First-principles data

- Ca₂AuZn₄Si₃ (P4̄m2): r²SCAN ⟨q_Bader⟩(Ca) 1.41 e, ⟨q_Bader⟩(Au) -0.97 e, ⟨q_Bader⟩(Zn) 0.04 e, ⟨q_Bader⟩(Si) -0.67 e
- Cs₂Mg₂Si₂O₇ (P3̄1m): PBEsol elastic constant C33 253.3 GPa, elastic constant C44 50.49 GPa, ν_VRH 0.277, polycrystalline longitudinal elastic wave velocity v_l 6.207 km/s, polycrystalline transverse sound velocity 3.450 km/s, θ_D from elastic constants 489.1 K
- Mg₂Hf₄Zr (Cmmm): r²SCAN product of resistivity and electron mean free path along the least favourable axis 33.1 ×10⁻¹⁶ Ω m²
- VSe₃ (P2₁/m): r²SCAN+rVV10 one-dimensional r.m.s. amplitude of vibration of vanadium atoms at 0 K 0.043 angstrom, one-dimensional r.m.s. amplitude of vibration of selenium atoms at 0 K 0.045 angstrom